DFT results

Within r²SCAN, Mn2SiS4 olivine (temp. 300 K) is found to have a median phonon mean free path for heat conduction of 35 nm, a κ-weighted median phonon speed of 2.9 km/s and a median relaxation time τ of the heat carriers of 10 ps.

Within r2SCAN+U, monoclinic BaSrTiF6 (P2_1/c, #14) is found to have a volumetric mass density of 4.61 g/cm3 and a ΔE vs. competing phases of 54 meV atom⁻¹.

Within HSE06+SOC, hole transport in monoclinic HfSn2F8 (C2/m, #12) is found to have a thermoelectric power at 300 K and a carrier density of 1e+18 cm⁻³ of 578 μV K⁻¹, a thermoelectric power at 300 K and a carrier density of 1e+19 cm⁻³ of 381 μV K⁻¹, a thermoelectric power at 300 K and a carrier density of 1e+20 cm⁻³ of 194 μV K⁻¹ and a thermoelectric power at 300 K and a carrier density of 1e+21 cm⁻³ of 78 μV K⁻¹.

Within r2SCAN with HSE06 band edges, a substitutional nitrogen impurity at the oxygen site in trigonal BaNbSbO6 (P-31c, #163) is found to have an E(0/1−) - E_VBM of 2.17 eV and an E_CBM - E(0/1−) of 2.04 eV.

Within r2SCAN with HSE06 band edges, a substitutional lithium impurity at the magnesium site in diopside-type CaMgGe2O6 (at the defect's most favorable μ limit) is found to have a formation energy (charge +3, Fermi level at VBM) of 0.36 eV, a formation energy (charge 0, Fermi level at VBM) of 2.03 eV and a formation energy (charge -1, Fermi level at VBM) of 3.55 eV.

Within r2SCAN+rVV10, GeP (R-3m) is found to have a zz component of the Ge electric-field-gradient tensor in its principal axis system of -1.49 ×10²¹ V/m², an asymmetry parameter of the electric field gradient at Ge of 0.00, a Ge quadrupolar coupling constant CQ (absolute value) of 7.07 MHz, a maximum germanium nuclear quadrupole resonance (NQR) frequency of 1.18 MHz, a zz component of the P electric-field-gradient tensor in its principal axis system of -5.48 ×10²¹ V/m² and an asymmetry parameter of the electric field gradient at P of 0.00.

LaCu2Al3 (P6/mmm) was studied in HSE, where its minimum optical phonon frequency ω_min at the Γ point (imaginary modes negative) equals 114.1 cm⁻¹.

tetragonal La3V2N6 (I4/mmm, #139) was studied in r²SCAN, where its plasma frequency equals 2.6 eV, its RMS Fermi speed equals 0.33 ×10⁶ m/s, its DOS at EF summed over both spin channels equals 0.32 per eV per atom, its electron-phonon coupling strength equals 0.51, its transport electron-phonon coupling constant equals 0.65 and its phonon energy at which the cumulative transport electron-phonon coupling reaches half its total equals 33 meV.

Within r²SCAN, BaMg2RhIn (P4/mmm) is found to have a Mg quadrupolar coupling constant CQ (absolute value) of 16.9 MHz, a maximum magnesium nuclear quadrupole resonance (NQR) frequency of 5.03 MHz, a zz component of the Rh electric-field-gradient tensor in its principal axis system of -2.85 ×10²¹ V/m², an asymmetry parameter of the electric field gradient at Rh of 0.00, a zz component of the In electric-field-gradient tensor in its principal axis system of -28.4 ×10²¹ V/m² and an asymmetry parameter of the electric field gradient at In of 0.00.

Ba2N2H (C2/c) (+2% biaxial strain in the (001) plane) was studied in r²SCAN, where its average DOS within approximately ±0.2 eV of the Fermi level equals 0.372 states/eV per atom, its E_strain equals 2.111 meV atom⁻¹ and its avg. in-plane stress (+ = tension) equals 0.824 GPa.

orthorhombic Ba2OS (Pmn2_1, #31) was studied in r2SCAN+rVV10 and r2SCAN, where its 44 component of the elastic stiffness tensor in Voigt notation equals 19.3 GPa, its 55 component of the elastic stiffness tensor in Voigt notation equals 18.4 GPa and its 66 component of the elastic stiffness tensor in Voigt notation equals 29.2 GPa.

Within r²SCAN, orthorhombic V2CuZn (Pmma, #51) is found to have a Bader partial charge averaged over V sites of 0.30 e, a Bader partial charge averaged over Cu sites of -0.44 e and a Bader partial charge averaged over Zn sites of -0.16 e.

Within r²SCAN, tetragonal NbPd5Al (P4/mmm, #123) is found to have a reflectance dip wavelength of 460 nm and a reflectance at the dip minimum of 61 %.

Within HSE, C8H12CuN4O6V2 (P21/c) is found to have a highest Cu on-site moment magnitude within atom-centered spheres of 0.73 μ_B.

Within HSE, monoclinic SrBiO2Cl(0 1 0) surface (P2_1/m, #11) (8.4 Å thick layer) is found to have a surface energy per unit area of 0.46 J/m².

Within r2SCAN+rVV10, Ag2AuSnSe4 (I-42m) is found to have a shear elastic modulus of 9.6 GPa, a Young modulus of 27.2 GPa, a negative ratio of transverse to axial strain of 0.42, a volumetric mass density of 6.63 g/cm3, a bulk modulus of elasticity of 54.2 GPa and a universal anisotropy index A^U of 2.1.

V3Re2Ge (P63/mmc) was studied in r²SCAN, where its shear elastic modulus equals 119 GPa and its Young modulus equals 310 GPa.

cinnabar-type mercury(II) selenide (P3_221, #154) was studied in r2SCAN+rVV10 and r2SCAN, where its largest longitudinal component of the piezoelectric stress tensor in any direction equals 0.35 C m⁻², its longitudinal d_max equals 29.0 pC/N, its maximum shear piezoelectric coefficient d equals 68.3 pC/N, its abs(dh) equals 0.0 pC/N, its highest longitudinal piezoelectric coefficient g equals 130 mV m/N and its square of the maximum thickness-mode electromechanical coupling factor equals 1.6 %.

Ag9Cu (P4/m) (+1.5% biaxial strain in the (100) plane) was studied in GFN1-xTB (tight binding), where its E_strain equals 2.193 meV atom⁻¹ and its avg. in-plane stress (+ = tension) equals 1.182 GPa.

Within r²SCAN, tetragonal Zr5Fe4Rh (P4/mmm, #123) is found to have a magnetisation μ0M of 0.22 T and a spin polarization ratio at the Fermi level of -19 %.

Within r²SCAN, tetragonal Ti12CoAl3 (P4/mmm, #123) is found to have a Bader partial charge averaged over Ti sites of 0.51 e, a Bader partial charge averaged over Co sites of -2.01 e and a Bader partial charge averaged over Al sites of -1.36 e.

Within r²SCAN, cubic VRh3 (Pm-3m, #221) is found to have a volumetric mass density of 11.11 g/cm3, a ΔE vs. competing phases of 9 meV atom⁻¹, a cohesive energy Ec of 5.66 eV/atom and a Fermi-level density of states of 0.52 per eV per atom.

Within PET-OMat-S (machine-learned potential), orthorhombic Zr2AuP (Amm2, #38) is found to have a formation energy from the elements of -0.87 eV/atom.

Within r²SCAN, tetragonal strontium magnesium molybdenum oxide (I4/m, #87) (temp. 300 K) is found to have a lattice thermal conductivity of 2.5 W/(m·K), an isotope-pure lattice thermal conductivity (LTC) of 2.5 W/(m·K), a lattice thermal conductivity at a grain size of 100 nm of 2.3 W/(m·K), a phonon thermal diffusivity of 0.94 mm²/s, an isochoric heat capacity per unit volume of 2.65 MJ/(m³ K) and a Cv-weighted anharmonic phonon linewidth as % of frequency of 4.1.